DFT results

| crystal | theory | remark | pressure [GPa] |
|---|---|---|---|
| amorphous Si41H32C27 at 2.045 g/cm³ | r²SCAN+rVV10 | a learned potential made the glass; the alloy has partly unmixed | -1.7 |